DFT-r2SCAN gives tetragonal Fe3GaCd2 in P4/mmm a cell volume V (6 atoms) of 90.19 Å³ and a volume per atom of 15.03 Å³.

DFT-r2SCAN predicts that cubic NaVN2 in Fd-3m has a cell volume V of 547.5 Å³ and a number of formula units Z of 8.

PET-OMat-S (machine-learned potential) gives cubic ScCu4Zn in F-43m a cell volume V of 332.3 Å³ and a number of atoms in the cell of 24.

DFT-r2SCAN predicts that Sc2AgAl2 in C2/m has a cell volume V of 394.2 Å³ and a number of formula units Z of 4.

PET-OMAD-S (machine-learned potential) gives rhombohedral MgCdSTe in R3m a cell volume V (hexagonal axes) of 339.4 Å³ and a number of formula units Z of 3.

vdW-DF-cx predicts that wurtzite BP in P63mc has a cell volume V of 47.70 Å³ and a number of atoms in the cell of 4.

vdW-DF3-opt1 gives tetragonal BaPdRhGe2 in I-4m2 a cell volume V of 212.6 Å³, a number of atoms in the cell of 10 and a volume per atom of 21.26 Å³.

DFT-PBEsol gives orthorhombic La2NiCuGe4 in Amm2 a cell volume V of 306.1 Å³ and a number of formula units Z of 2.

HSE12s+SOC gives trigonal TiTa2Mo6 in P-31m a cell volume V (Z = 1) of 143.0 Å³.

DFT (LDA) predicts that monoclinic Al2AsPSe8 in C2 has a cell volume V (24 atoms) of 586.2 Å³.

DFT-r2SCAN predicts that tetragonal Au5Ag2Cu in I4/mmm has a cell volume V (Z = 2) of 267.8 Å³.

PBE+D3(BJ) predicts that Sb2Te3 in R-3m has a cell volume V (hexagonal axes) of 471.7 Å³ and a number of atoms in the cell of 15.